[PBE] tetragonal As6 Ir3 Lu4 Ru4 in #139: cell volume V (Z = 2) = 573.6 Å³, volume per atom = 16.87 Å³
[B3LYP] α-SrTa2O6: unit cell volume (Z = 4) = 487.4 Å³
[MACE-MPA-0 (machine-learned potential)] tetragonal Nb1 O6 Sr2 Ti1 in #87: conventional cell volume (Z = 2) = 258.2 Å³
[vdW-DF3-opt2] cubic B6 Y1 in #221: volume of the unit cell (Z = 1) = 67.83 Å³